formula	symmetry	functional	result
Ga3CoHf2	Cm	DFT-r2SCAN	sizes of spin moments (with spin-orbit coupling, Co) 1.10 μB
NpCd2CaO6	R3	DFT-r2SCAN	sizes of spin moments (with spin-orbit coupling, Np) 0.96 μB; net spin moment (with spin-orbit coupling) 0.95 μB per formula unit